First-principles data

- Ir2Zn (space group Cm): DFT (r2SCAN) elastic constant (C44) 124 GPa, elastic constant (C55) 116 GPa, elastic constant (C66) 104 GPa, elastic constant (C15) -24.6 GPa, elastic constant (C25) 6.2 GPa, elastic constant (C35) 19.0 GPa
- SrK2P4O12 (space group I-4): DFT (r2SCAN) (remark: signs depend on the cell's orientation) electrons' part of the Pockels coefficient (r41) 0.03 pm/V, electrons' part of the Pockels coefficient (r63) 0.03 pm/V, electrons' part of the Pockels coefficient (r51) -0.17 pm/V, electrons' part of the Pockels coefficient (r13) -0.16 pm/V
- intermetallic Cr2Ni3Ir3 (space group Fmmm): PBEsol+DMFT largest lasting moment of a d shell in the paramagnet 1.593 μB, largest instantaneous moment of a d shell 2.549 μB, mass enhancement of the quasiparticles 2.264
- CsCrCl3 (space group C2/c): r²SCAN+U+rVV10 electrons per atom (filled shells, Cs 5p) 6.0, band centre from the valence band top (filled shells, Cs 5p) -8.13 eV, electrons per atom (filled shells, Cr 3d) 4.6, band centre from the valence band top (filled shells, Cr 3d) -2.06 eV, electrons per atom (filled shells, Cl 3p) 5.6, band centre from the valence band top (filled shells, Cl 3p) -3.71 eV
- yttrium scandium indium carbide (YSc2InC) (space group P4/mmm): DFT (r2SCAN) states at the Fermi level 0.085 per eV per atom
- ordered Mg0.2Zn0.8O (space group C2/m): DFT (PBEsol) (remark: doubtful) hole mass (harmonic mean over directions) 0.870 m_e
- calcium bismuth gallium oxide (Ca2BiGaO6) (space group P2_1/c): DFT (r2SCAN) mean electron effective mass 0.64 m_e
- Re3Ba5O15F (space group P6_3cm): DFT (r2SCAN) bulk modulus 62 GPa
- niobium gallium silicide (NbGaSi) (space group Fdd2): DFT (r2SCAN) net magnetic moment 0.0 μB/atom
- intermetallic ZrPd2Zn (space group I4/mmm): hybrid DFT (HSE06) lowest optical phonon at the zone centre (negative if imaginary) 122.3 cm⁻¹
- GaSb/In0.1875Al0.8125As0.125Sb0.875 interface on AlAs0.1875Sb0.8125(110): HSE06+SOC electron barrier from the first layer into the second 0.276 eV, hole barrier from the first layer into the second 0.361 eV, calculated first layer's gap 0.638 eV, calculated second layer's gap 1.275 eV
- indium aluminum fluoride (InAlF6) (space group P-31c): DFT (r2SCAN) electronic permittivity 2.15, ionic permittivity 3.41, refractive index 1.47, birefringence 0.014, reflectance below the gap 0.036, electronic polarisability 6.35 Å³ per formula unit